Within PBE against the same mixture, double perovskite Ba2LuTaO6 (compare: mixture) is found to have a ΔE_PBE vs. competing-phase mixture of -64 meV per atom.

Ta2NiSi2 [No. 71] (compare: mixture) was studied in PBE against the same mixture, where its ΔE_PBE vs. competing-phase mixture equals -21 meV per atom.

Li2CdCl4 [P21/m] (compare: mixture) was studied in PBE against the same mixture, where its ΔE_PBE vs. competing-phase mixture equals 26 meV per atom.

Tc2AlSi2 [No. 139] (compare: mixture) was studied in PBE against the same mixture, where its ΔE_PBE vs. competing-phase mixture equals 2 meV per atom.

Within PBE against the same mixture, MgCo2NiC [P4/mmm] (compare: mixture) is found to have a ΔE_PBE vs. competing-phase mixture of -15 meV per atom.

ordered CaMg0.5Cd0.5 [No. 123] (compare: mixture) was studied in PBE against the same mixture, where its ΔE_PBE vs. competing-phase mixture equals 12 meV per atom.